{"formula": "monoclinic Ba2Cu2ThS5", "sg": "C2/m, #12", "case": "holes in the valence band", "xc": "r2SCAN with spin–orbit coupling", "remark": "The undoped crystal's own electrons and holes change the coefficient by 10 μV/K or more up to 10¹⁸ per cm³ at 900 K, and the second set's often at heavier doping and lower temperature too. Those values hang on the gap, and on giving electrons and holes the same relaxation time. r2SCAN usually makes a gap too narrow", "thermoelectric power at 900 K and a carrier density of 1e+18 cm⁻³ [uV/K]": 580, "thermoelectric power at 900 K and a carrier density of 1e+19 cm⁻³ [uV/K]": 548, "thermoelectric power at 900 K and a carrier density of 1e+20 cm⁻³ [uV/K]": 354, "thermoelectric power at 900 K and a carrier density of 1e+21 cm⁻³ [uV/K]": 168}
{"formula": "monoclinic K2Se2O7", "sg": "C2/c, #15", "case": "holes in the valence band", "xc": "r2SCAN with spin–orbit coupling", "remark": "The holes are so heavy that they may hop rather than move in bands, which the calculation assumes", "thermoelectric power at 900 K and a carrier density of 1e+18 cm⁻³ [uV/K]": 865, "thermoelectric power at 900 K and a carrier density of 1e+19 cm⁻³ [uV/K]": 667, "thermoelectric power at 900 K and a carrier density of 1e+20 cm⁻³ [uV/K]": 468, "thermoelectric power at 900 K and a carrier density of 1e+21 cm⁻³ [uV/K]": 269}
{"formula": "monoclinic Ga2S3", "case": "holes in the valence band", "xc": "HSE06 with spin–orbit coupling", "thermoelectric power at 900 K and a carrier density of 1e+18 cm⁻³ [uV/K]": 737, "thermoelectric power at 900 K and a carrier density of 1e+19 cm⁻³ [uV/K]": 538, "thermoelectric power at 900 K and a carrier density of 1e+20 cm⁻³ [uV/K]": 341, "thermoelectric power at 900 K and a carrier density of 1e+21 cm⁻³ [uV/K]": 151}
{"formula": "Ag2HgSiTeS3", "sg": "Cm", "case": "electrons", "xc": "HSE06 with spin–orbit coupling", "thermoelectric power at 900 K and a carrier density of 1e+18 cm⁻³ [uV/K]": -450, "thermoelectric power at 900 K and a carrier density of 1e+19 cm⁻³ [uV/K]": -261, "thermoelectric power at 900 K and a carrier density of 1e+20 cm⁻³ [uV/K]": -125}